Calculated properties

Compound; Space group; Method; Result
Bi2InO5; Pnma; DFT-r2SCAN; "cell volume 475.2 Å³; number of formula units Z 4"
TiTaN; P3m1; DFT-r2SCAN; cell volume (Z = 1) 38.34 Å³
CdGeO3; C222; DFT-r2SCAN; cell volume (20 atoms) 320.0 Å³
TiVO4; Pmc21; PET-OMat-S (machine-learned potential); "cell volume 201.5 Å³; number of formula units Z 2"
Al5Bi3Se3; Pmm2; SevenNet-l3i5 (machine-learned potential); "cell volume 342.4 Å³; number of atoms in the cell 11; volume per atom 31.13 Å³"
Ta3AuZn2; P4/mmm; DFT-PBEsol; cell volume (6 atoms) 95.60 Å³
LuTi30C31; R-3; DFT-PBEsol; "cell volume (hexagonal axes) 1860 Å³; number of formula units Z 3; volume per atom 10.00 Å³"
TiTaRuAl5; P4/mmm; PBEsol+SOC; "cell volume 121.1 Å³; number of atoms in the cell 8"
Zr3S5Se; R3; vdW-DF2; cell volume (hexagonal axes, Z = 3) 689.8 Å³
ScSeO; P-1; DFT-r2SCAN; "cell volume 104.4 Å³; number of formula units Z 2; volume per atom 17.40 Å³"
SrCd5Bi4; P-3m1; DFT-PBEsol; "cell volume (10 atoms) 299.9 Å³; volume per atom 29.99 Å³"
NiAl2B2; P4/mbm; DFT-r2SCAN; "cell volume (Z = 2) 96.37 Å³; volume per atom 9.637 Å³"